Calculated properties

At the r2SCAN+rVV10 level, the 121Sb Mössbauer spectrum of LaZn2Sb2 (P-3m1) shows a Sb isomer shift δ (vs. InSb) of 1.03 mm/s, a Sb quadrupole coupling constant of 4.78 mm/s, a Sb-site V_zz of -10.9 ×10²¹ V/m² and an antimony electric field gradient (EFG) asymmetry parameter of 0.00.